Simulation summary

r2SCAN+rVV10 with HSE06 band edges predicts that cubic Li2S(111) on top of hexagonal MoTe2(0001) has a band offset VBM(Li2S) − VBM(MoTe2) of -0.468 eV and a band offset CBM(Li2S) − CBM(MoTe2) of 2.65 eV.
r²SCAN gives Heusler Co2FeGe a highest lattice vibrational frequency of 291 1/cm, a mean phonon frequency of 211 1/cm, a Debye characteristic temperature from the first moment of the phonon spectrum of 404 K, a largest frequency gap in the phonon band structure of 0 1/cm, a zero-point vibrational energy (ZPVE) of 39.2 meV per atom and a cV(298 K) of 0.370 J g⁻¹ K⁻¹.
HSE06+SOC predicts that Al0.125Ga0.875N/In0.1875Al0.25Ga0.5625N on Al0.125Ga0.875N(10−10) has a band offset CBM(In0.1875Al0.25Ga0.5625N) − CBM(Al0.125Ga0.875N) of -0.351 eV, a calculated energy gap of Al0.125Ga0.875N of 3.496 eV and a calculated energy gap of In0.1875Al0.25Ga0.5625N of 3.095 eV.
r2SCAN+SOC gives orthorhombic NbSi2C3 (Imm2, orthorhombic) a N(E) within ~0.2 eV of EF of 0.387 states/eV per atom.